compound & space group & functional & result \\
\hline
trigonal PtCuGa & P3m1 & DFT-r2SCAN & states at Fermi level with spin-orbit coupling 0.26 per eV per atom \\
tetragonal ScAu2Sb & P4/mmm & DFT-r2SCAN & states at Fermi level with spin-orbit coupling 0.42 per eV per atom \\
rhombohedral Cs2TaTe3O12 & R-3m & DFT-r2SCAN & states at Fermi level with spin-orbit coupling 0.15 per eV per atom \\
orthorhombic Sc7Au2Se2 & Imm2 & DFT-r2SCAN & states at Fermi level with spin-orbit coupling 0.71 per eV per atom \\
orthorhombic Ba2Zn3Bi4 & Cmce & r²SCAN+rVV10 & states at Fermi level with spin-orbit coupling 0.27 per eV per atom \\
hexagonal Hf2RuGa3 & P63/mmc & DFT-r2SCAN & states at Fermi level with spin-orbit coupling 0.61 per eV per atom \\
monoclinic Y2Ir2Si & C2/c & DFT-r2SCAN & states at Fermi level with spin-orbit coupling 0.61 per eV per atom; cohesive energy with spin-orbit coupling 6.14 eV/atom \\
tetragonal La2Pt3GaGe4 & P-4m2 & DFT-r2SCAN & states at Fermi level with spin-orbit coupling 0.35 per eV per atom \\
hexagonal CaLaPd2Pt6B2 & P6/mmm & DFT-r2SCAN & states at Fermi level with spin-orbit coupling 0.34 per eV per atom \\
tetragonal TaCoAl5 & P4/mmm & DFT-r2SCAN & states at Fermi level with spin-orbit coupling 0.44 per eV per atom; cohesive energy with spin-orbit coupling 4.60 eV/atom \\
tetragonal Hf2Pt & I4/mmm & DFT-r2SCAN & states at Fermi level with spin-orbit coupling 0.48 per eV per atom; cohesive energy with spin-orbit coupling 6.52 eV/atom \\
tetragonal SmOsSi3 & I4mm & DFT-r2SCAN & states at Fermi level with spin-orbit coupling 0.37 per eV per atom \\
tetragonal MgIr2B2 & I4/mmm & DFT-r2SCAN & states at Fermi level with spin-orbit coupling 0.12 per eV per atom; cohesive energy with spin-orbit coupling 5.84 eV/atom \\
cubic Mg6Sn2N & Fm-3m & DFT-r2SCAN & states at Fermi level with spin-orbit coupling 0.35 per eV per atom \\
hexagonal Ba2Au2AsP & P-6m2 & r²SCAN+rVV10 & states at Fermi level with spin-orbit coupling 0.06 per eV per atom \\
monoclinic Ag3Sn2GeTe6 & C2/m & r²SCAN+rVV10 & states at Fermi level with spin-orbit coupling 0.26 per eV per atom \\
Sc2TaRh3 & Cmmm & DFT-r2SCAN & states at Fermi level with spin-orbit coupling 0.74 per eV per atom; cohesive energy with spin-orbit coupling 6.04 eV/atom \\
monoclinic FeNi8Pt2 & C2/m & DFT-r2SCAN & states at Fermi level with spin-orbit coupling 0.82 per eV per atom; cohesive energy with spin-orbit coupling 4.76 eV/atom \\
orthorhombic Sc8RhSn2 & Immm & DFT-r2SCAN & states at Fermi level with spin-orbit coupling 0.70 per eV per atom \\
tetragonal Ca2AuIn & P4/mmm & DFT-r2SCAN & states at Fermi level with spin-orbit coupling 0.51 per eV per atom \\
LaAu5 & F-43m & DFT-r2SCAN & states at Fermi level with spin-orbit coupling 0.51 per eV per atom \\
trigonal BaUNi2As2 & P-3m1 & DFT-r2SCAN & states at Fermi level with spin-orbit coupling 0.58 per eV per atom \\
orthorhombic Y3CBi & Cmmm & DFT-r2SCAN & states at Fermi level with spin-orbit coupling 0.49 per eV per atom \\
hexagonal La5Pb3S & P63/mcm & DFT-r2SCAN & states at Fermi level with spin-orbit coupling 0.49 per eV per atom \\
rhombohedral BiMgMn2O6 & R3 & r²SCAN+U & states at Fermi level with spin-orbit coupling 0.21 per eV per atom \\
orthorhombic RhPdPt4 & Fddd & DFT-r2SCAN & states at Fermi level with spin-orbit coupling 1.52 per eV per atom \\
orthorhombic Sc12Cu5Bi & Immm & DFT-r2SCAN & states at Fermi level with spin-orbit coupling 0.70 per eV per atom \\
rhombohedral RbPbCo2Br8 & R-3 & r²SCAN+U+rVV10 & states at Fermi level with spin-orbit coupling 0.64 per eV per atom \\
orthorhombic Zr2Sn & Pnma & DFT-r2SCAN & states at Fermi level with spin-orbit coupling 0.78 per eV per atom \\
orthorhombic MnIrSi & Pnma & DFT-r2SCAN & states at Fermi level with spin-orbit coupling 0.05 per eV per atom; cohesive energy with spin-orbit coupling 5.46 eV/atom \\
hexagonal MgZr4SnC2 & P-6m2 & DFT-r2SCAN & states at Fermi level with spin-orbit coupling 0.44 per eV per atom \\
Ti2AuZn & P4/mmm & DFT-r2SCAN & states at Fermi level with spin-orbit coupling 0.59 per eV per atom \\